Within DFT (r2SCAN), monoclinic Rh6Fe3Cr (P21/m) is found to have a volume of the conventional unit cell of 269.2 Å³, a number of atoms in the cell of 20 and a volume per atom of 13.46 Å³.